{"formula": "Bi1 Cs3 O3", "sg": "No. 198", "case": "calculated at 300 K", "xc": "r2SCAN+rVV10", "cubic forces at classical thermal displacements percent of harmonic": 24, "four phonon percent of heat carrying phonons scattering": 14, "tunnelling percent of conductivity": 25}
{"formula": "PdAl", "sg": "P213", "case": "at 600 K", "xc": "DFT-r2SCAN", "cubic forces at classical thermal displacements percent of harmonic": 24, "four phonon percent of heat carrying phonons scattering": 9, "tunnelling percent of conductivity": 4}
{"formula": "Al4 Se7 Sn1", "sg": "No. 7", "case": "point defect Vac_Al, Wyck. 2a, frac. coords. 0.5 0.07 0.0, most defect-favoring growth limit", "xc": "r2SCAN+rVV10 with HSE06 band edges", "formation energy with Fermi level in mid gap [eV]": 1.26}
{"formula": "Al2 As3 B4 P3", "sg": "No. 8", "xc": "DFT-PBEsol", "remark": "doubtful: it relaxed to a cell whose proportions differ from the given one's by over 8%", "volume [Å³/atom]": 15}
{"formula": "perovskite NaCoF3", "xc": "DFT-HSE06", "theoretical band gap [eV]": 5.1}
{"formula": "Ba1 Fe2 Gd1 O5", "sg": "No. 51", "case": "(001) surface plane, a half layer of Ba2O2 termination above Fe, from the bulk band edges", "xc": "DFT-HSE06", "surface electron affinity [eV]": 0.2}
{"formula": "C7H11N3O5", "sg": "No. 4", "xc": "r2SCAN+rVV10 shifted to the HSE06 gap", "refractive index at 589 nm (at 8° from a)": 1.60, "refractive index at 589 nm (along b)": 1.63, "refractive index at 589 nm (nearly perpendicular to the ab plane)": 1.69}
{"formula": "Be1 Cd3 S4", "sg": "No. 121", "xc": "DFT-HSE06", "electronic permittivity": 5.19, "refractive index": 2.28, "birefringence": 0.019, "reflectance below the gap": 0.152, "electronic polarisability [Å³ per formula unit]": 24.5}
{"formula": "Ni1 Se2", "sg": "No. 166", "experiment": "Ni1 Se2 (pyrite, Pa-3): density = 6.72 g/cm³ (powder, 298 K, pycnometry)", "xc": "r2SCAN+rVV10", "density [g/cm³]": 6.00, "cohesive energy [eV/atom]": 3.74, "states at Fermi level [per eV per atom]": 0.462}
{"formula": "N2 O1 Si2", "sg": "No. 36", "case": "B_Si-H_i complex", "xc": "DFT-HSE06", "transition level above valence band (+1/0) [eV]": 0.14, "transition level below conduction band (+1/0) [eV]": 6.46}
{"formula": "Au1 Ga1 Te2", "sg": "No. 135", "xc": "r2SCAN+rVV10", "formation energy [eV/atom]": -0.2}
{"formula": "Br8 Mg1 Pb2 Zn1", "sg": "No. 12", "case": "uniaxial strain ε = -1.5% along [010]", "xc": "rVV10", "lowest optical phonon at the zone centre (negative if imaginary) [cm⁻¹]": 27.71}